First-principles data

With DFT (r2SCAN), we obtain for Ti8NiPd3 [P4/mmm] a mean Bader basin volume (Ni) of 18.2 Å³ and a mean Bader basin volume (Pd) of 21.3 Å³.